Calculated properties

- AuTlSe (Cmcm): DFT (r2SCAN) unit cell volume 355.7 Å³, number of atoms in the cell 12
- Au4Ti (I4/m): PET-OMAD-S (machine-learned potential) unit cell volume (10 atoms) 164.6 Å³